DFT results

crystal	space group	method	remark	density of states within about 0.2 eV of the Fermi level [states/eV per atom]	mean Fermi velocity [10⁵ m/s]
Zr2AuCu	P4/mmm	HISS+SOC	doubtful: it relaxed to a cell whose proportions differ from the given one's by over 8%	0.783	3.252